Calculated properties

r2SCAN+U predicts that Sr2LaCo3O8 (Pbcm) has a bulk modulus of 140 GPa.
r2SCAN+rVV10 predicts that Er5CoSb2 (Pnma) has a states at the Fermi level of 0.57 per eV per atom.
HSE06 predicts that Cu2FeInTe4 (I-4) has a calculated least direct gap of 0.87 eV.
r2SCAN+rVV10 gives La5Co2Te2 (Cmcm) a net moment of 0.0 μB per atom.
r2SCAN predicts that D019 Ti3Sn (P63/mmc) has an energy of formation of -0.3 eV per atom.
r2SCAN+rVV10 with HSE06 band edges predicts that Pm-3m SrTiO3(110) on Pnma LaFeO3(100) has a valence offset (film less substrate) of -0.61 eV and a conduction offset (film less substrate) of -0.93 eV.
r2SCAN gives BiCuF6 (Fm-3m) an energy above hull of 44 meV/atom, a cohesive energy of 3.52 eV/atom, a density of 4.63 g/cm³ and a formation energy with spin-orbit coupling of -2.017 eV/atom.
r2SCAN predicts that antifluorite Li2Se (Fm-3m) has a highest mode slope of 12.5 cm-1/GPa, a highest mode Gruneisen parameter of 1.26, a least Gruneisen parameter of modes from 50 cm-1 of 1.26 and a bulk modulus of 35 GPa.
r2SCAN predicts that La4AgAl (P4/mmm) has a volume of 32 Å³ per atom.
HSE06 with spin-orbit coupling where it matters, averaged at 300 K gives ordered PbZr0.5Ti0.5O3 (I4mm) a mean hole mass in HSE06 of 0.57 mₑ.
TM gives Ta2NbPtS8 (Pmm2) a density of states within about 0.4 eV of the Fermi level of 0.530 states/eV per atom.
HSE06 predicts that OsSnPb (Ima2) has an energy of formation of 0.4 eV per atom.
r2SCAN predicts that Pd6PtAu5 (Immm) has an interband ε2 (3 eV) of 11 and an interband ε2 (5 eV) of 4.9.
r2SCAN+rVV10 with HSE06 band edges gives the Br vacancy in cubic CsGeBr3 (Pm-3m) (remark: By its imaginary polar vibration the perfect crystal would distort at 0 K, and these numbers are for the undistorted form) a zero phonon line (electron capture at charge 0) of 0.60 eV, a relaxation energy (electron capture at charge 0) of 0.91 eV, a mean phonon energy (electron capture at charge 0) of 5 meV, a lower bound on the Huang Rhys factor (electron capture at charge 0) of 191.5 and a classical barrier to nonradiative capture (electron capture at charge 0) of 0.03 eV.
r2SCAN + spin-orbit coupling predicts that SrSbSe2F (P4/nmm) (remark: The undoped crystal's own electrons and holes change the coefficient by 10 μV/K or more up to 10¹⁹ per cm³ at 300 K, up to 10¹⁹ at 600 K and up to 10²⁰ at 900 K, and the second set's often at heavier doping and lower temperature too. Those values, of which some even have their sign reversed, hang on the gap, and on giving electrons and holes the same relaxation time. r2SCAN usually makes a gap too narrow. HSE06 gives these bands a gap of 0.06 eV) has a undoped carriers of each sign (300 K) of 3.8e+18 per cm³, a undoped carriers of each sign (600 K) of 1.6e+19 per cm³ and a undoped carriers of each sign (900 K) of 3.9e+19 per cm³.
r2SCAN gives a neutral Cu-on-As antisite in Cu3AsSe4 (Pmn21) (32-atom cell, from the pure elements) a defect formation energy of 0.0 eV.